Calculated properties

Formula, Symmetry, Functional, Unit cell volume (hexagonal axes) [Å³], Number of atoms in the cell
CoRhCl6, R-3, PBEsol, 462.1, 24